Calculated properties

According to DFT-r2SCAN, Sb3Zr5 (P6_3/mcm, No. 193) has a surface energy of the most stable facet and termination of 0.80 J/m2. According to DFT-r2SCAN, MnP-type PdSi (Pnma, No. 62) (element: Pd) has a surface energy of the most stable facet and termination of 1.18 J/m2, a work function of the most stable termination of the lowest-energy surface of 4.80 eV and a proportion of palladium on the lowest-energy crystal face as viewed from above of 50 %. At the DFT-r2SCAN level, Hf2MgN2O (P4/nmm, No. 129) shows a surface energy of the most stable facet and termination of 1.19 J/m2 and a work function of the most stable termination of the lowest-energy surface of 3.84 eV.